Calculated properties

formula; space group; functional; magnetisation [T]
TlPuO3; Fd-3m; r²SCAN+U; 0.39